Computed values

1. hexagonal BaTiO3: rigid-ion Morse (force field) unit-cell volume 399.3 Å³, number of atoms in the cell 30
2. In4N3P (Cm): DFT (LDA) unit-cell volume (Z = 2) 278.2 Å³, volume per atom 17.39 Å³